## AlICl2 (space group C2/m)
r2SCAN+D4 results
net magnetic moment per formula unit: 0.00 μB

## CsRb2Mo3F12 (cesium rubidium molybdenum fluoride) (space group R-3m)
r2SCAN+U results
net moment: 9.0 μB per formula unit